DFT results

crystal & symmetry & functional & DOS at the Fermi level [per eV per atom] \\
\hline
TiZrTe & Pnma & r2SCAN & 0.42 \\
Ca4GaN & Cmcm & r2SCAN+rVV10 & 0.40 \\
AlRh$_6$Sc$_5$ & Immm & r2SCAN & 0.21 \\
Y$_4$GeSbTe$_2$ & P2/m & r2SCAN+rVV10 & 0.25 \\
Ru$_3$Ni$_3$Nb$_2$ & Pmmm & r2SCAN & 0.69 \\
Sc$_4$GaCBi & Cmcm & r2SCAN & 0.10 \\
CuGaCrSe4 & P4122 & r2SCAN & 0.54 \\
NiPdAgIn & F-43m & r2SCAN & 0.48 \\
PtHf$_2$P & P2$_1$/m & r2SCAN & 0.33 \\
SnInZnSe$_4$ & Imma & r2SCAN+rVV10 & 0.28 \\
Ga$_3$ZnSr$_2$ & Fmmm & r2SCAN & 0.62 \\
PtGd$_2$ & Pnma & r2SCAN & 0.85 \\
Rh$_4$FeMg$_3$ & Pmmm & r2SCAN & 0.33 \\
YMgNi4Sn2 & R-3m & r2SCAN & 0.61 \\
ordered Sc$_2$Hf$_{0.5}$Zr$_{0.5}$ & C2/c & r2SCAN & 0.98 \\
Ga$_2$Au$_7$Ca$_2$ & C2/m & r2SCAN & 0.34 \\